compound & space group & method & remark & result \\
\hline
HfZrO6 & Pm & rev-vdW-DF2 & - & cell volume V 92.47 Å³; number of formula units Z 1 \\
NiS4Zr2 & Cm, no. 8 & r²SCAN & - & cell volume V 270.9 Å³; number of atoms in the cell 14; volume per atom 19.35 Å³ \\
CaMgSi & P63/mmc & r²SCAN & - & cell volume V 137.6 Å³; number of atoms in the cell 6 \\
Cd7S4TeSe2 & Cm & Stillinger-Weber (force field) & - & cell volume V 750.8 Å³; number of formula units Z 2 \\
Fe2PtNi9 & P4/mmm & MACE-MPA-0 (machine-learned potential) & - & cell volume V (Z = 1) 138.4 Å³ \\
Al3Co & Cmcm, no. 63 & r2SCAN+rVV10 & - & cell volume V 213.9 Å³; number of atoms in the cell 16 \\
STaTe & R3m, no. 160 & rVV10 & - & cell volume V (hexagonal axes) 216.0 Å³; number of formula units Z 3 \\
AuHfNbTi & P4mm, no. 99 & r²SCAN & - & cell volume V 73.08 Å³; number of formula units Z 1 \\
AgFe4LiO8 & R3m, no. 160 & r²SCAN & - & cell volume V (hexagonal axes) 456.1 Å³; number of atoms in the cell 42 \\
MoReTa2 & Fm-3m, no. 225 & r²SCAN & - & cell volume V (16 atoms) 262.2 Å³; volume per atom 16.39 Å³ \\
pyrite-type CuS2 & - & r²SCAN & - & cell volume V (12 atoms) 193.6 Å³; volume per atom 16.13 Å³ \\
MgTi2Ir2CuGa2 & P-4m2 & r²SCAN & - & cell volume V 115.7 Å³; number of formula units Z 1; volume per atom 14.46 Å³ \\
AgMn2GaTe4 & I-42m & MACE-MPA-0 (machine-learned potential) & not the ground state & cell volume V (16 atoms) 514.6 Å³ \\
B2CsCuF8 & R-3, no. 148 & r²SCAN & - & cell volume V (hexagonal axes) 532.8 Å³; number of formula units Z 3 \\
CrPd6Rh & P4/mmm, no. 123 & r²SCAN & not the ground state; doubtful & cell volume V (8 atoms) 118.0 Å³ \\
Co3Pt5 & P4/mmm & r²SCAN & - & cell volume V 111.0 Å³; number of atoms in the cell 8 \\